First-principles data

Task: estimate the DFT (r2SCAN) result for Rh₂CoGa (P4/mmm).
Answer: magnetic moment per formula unit 3.13 μB

Q: What does HSEsol give for InAsO3 (R3m)?
A: The total magnetic moment per formula unit is 0.00 μB.

Q: What does DFT (PBEsol) give for Y2CuSi3 (Imm2)?
A: The net magnetic moment is 0.00 μB per formula unit.

Task: estimate the r²SCAN+rVV10 result for Bi7RhSb24S48 (Cm).
Answer: net magnetic moment 0.00 μB per formula unit

Task: estimate the DFT (PBEsol) result for LiCo₂GaSe₄ (I4̄2m).
Answer: net magnetisation 0.00 μB per formula unit

Q: What does hybrid DFT (HSE06) give for LiCu₂TaSe₄ (P4̄2m)?
A: The net magnetic moment is 0.00 μB/formula unit.

Task: estimate the DFT (r2SCAN) result for Cu5Sn4 (Pmm2).
Answer: magnetic moment per formula unit 0.00 μB

Task: estimate the DFT (r2SCAN) result for U₂RhIn₈ (P4/mmm) (remark: not the ground state).
Answer: magnetic moment 5.56 μB/formula unit

Task: estimate the DFT (r2SCAN) result for Li₂GeO₃ (Cmc2₁).
Answer: total magnetic moment 0.00 μB per formula unit

Task: estimate the r²SCAN+U result for CdMnO₂ (I4̄2d).
Answer: net magnetic moment 0.00 μB per formula unit

Task: estimate the DFT (r2SCAN) result for Cu₂HgSnTe₃S (Cm).
Answer: magnetic moment 0.00 μB/formula unit

Q: What does DFT (PBE) give for ScB₂C₂ (Pbam)?
A: The net magnetic moment is 0.00 μB per formula unit.

Task: estimate the hybrid DFT (HSE06) result for MnFeO₄ (Imma).
Answer: total spin moment 0.00 μB/formula unit

Q: What does DFT (r2SCAN) give for Ra3BaO4 (P63/mmc)?
A: The net magnetisation is 0.00 μB per formula unit.

Task: estimate the r²SCANh result for Cu₂MoO₅ (I4₁/a).
Answer: magnetic moment 0.00 μB per formula unit

Q: What does r²SCAN+rVV10 give for Fe₂O₃·5H₂O (C2)?
A: The total magnetic moment is 0.00 μB per formula unit.

Q: What does DFT (r2SCAN) give for MnFe₂Ge (Fm3̄m) (remark: other calculations of this phase find no net moment)?
A: The total magnetic moment is 5.6 μB per formula unit.

Task: estimate the hybrid DFT (HSE06) result for Fe₁₃CoIr₂ (P4/mmm) (remark: another spin order may be lower).
Answer: net magnetic moment 41.50 μB/formula unit

Q: What does r²SCAN+rVV10 give for BaTa₂S₄ (P2₁2₁2₁)?
A: The total spin moment is 0.00 μB per formula unit.

Q: What does DFT (PBEsol) give for La₂NiI (P6₃/mmc)?
A: The magnetic moment is 0.00 μB per formula unit.

Task: estimate the DFT (r2SCAN) result for Bi₄WO₈Te (P4̄2m).
Answer: net moment 0.00 μB/formula unit

Q: What does vdW-DF-cx give for TeSe₂ (P3̄m1)?
A: The magnetic moment is 0.00 μB/formula unit.

Task: estimate the DFT (r2SCAN) result for CrAlGe (Fdd2).
Answer: total magnetic moment 0.00 μB/formula unit

Q: What does DFT (r2SCAN) give for Mg₅Au₆Sn₉ (R3m)?
A: The total spin moment is 0.00 μB/formula unit.